Calculated properties

## K2NiF4-type Sr2RuO4
DFT (r2SCAN) results
volume of the conventional unit cell: 192.1 Å³
number of formula units Z: 2
volume per atom: 13.72 Å³

## YCrO4 [I4_1/a]
DFT (r2SCAN) results
volume of the conventional unit cell (24 atoms): 281.5 Å³
volume per atom: 11.73 Å³

## TaTi2 [Fd-3m]
PET-OMat-S (machine-learned potential) results
volume of the conventional unit cell (Z = 8): 417.1 Å³
volume per atom: 17.38 Å³

## Ba2BiSbO6 [Fm-3m]
DFT (PBE) results
volume of the conventional unit cell: 652.6 Å³
number of formula units Z: 4
volume per atom: 16.31 Å³

## NiAs-type BeSe
DFT (r2SCAN) results
volume of the conventional unit cell (Z = 2): 59.33 Å³

## Co [Fm-3m]
MEAM (force field) results
volume of the conventional unit cell: 44.23 Å³
number of atoms in the cell: 4

## TiSn6F16 [C2/c]
r²SCAN+rVV10 results
volume of the conventional unit cell (92 atoms): 1471 Å³

## Ti2PtZn [P4/mmm]
MACE-MPA-0 (machine-learned potential) results
volume of the conventional unit cell: 62.82 Å³
number of atoms in the cell: 4
volume per atom: 15.70 Å³

## MgZnSe2 [P3m1]
DFT (PBE) results
volume of the conventional unit cell: 208.0 Å³
number of formula units Z: 2

## Au2CuAl [P4/mmm]
DFT (r2SCAN) results
volume of the conventional unit cell (4 atoms): 60.73 Å³

## NbAuAl [P63/mmc]
PET-MAD-S 1.6 (machine-learned potential) results
volume of the conventional unit cell (6 atoms): 100.2 Å³

## PdGeBi [C2/m]
MACE-MPA-0 (machine-learned potential) results
volume of the conventional unit cell: 275.9 Å³
number of formula units Z: 4

## Ni6MnSe8 [Fm-3m]
DFT (PBE) results
volume of the conventional unit cell: 999.5 Å³
number of formula units Z: 4

## ErCl3 [P4_2/mnm]
r²SCAN+rVV10 results
volume of the conventional unit cell (Z = 4): 445.0 Å³

## Cu3O [P-31m]
HSE12 results
volume of the conventional unit cell (Z = 2): 88.11 Å³

## SrAsO3 [C2/m]
hybrid DFT (HSE06) results
volume of the conventional unit cell: 242.2 Å³
number of atoms in the cell: 20